| Crystal | Symmetry | Case | Theory | Activation energy for interstitial copper hopping [eV] |
|---|---|---|---|---|
| Zn4P6N12S | I-43m | - | r2SCAN (on a learned potential's structures, which DFT didn't relax again where its forces were small, with any size correction from that potential's own relaxations) | 1.53 |
| Ba2ScSbO6 | Fm-3m | ion: Cu, by: interstitial, directions: 1 | r2SCAN (on a learned potential's structures, which DFT didn't relax again where its forces were small, with any size correction from that potential's own relaxations) | 0.93 |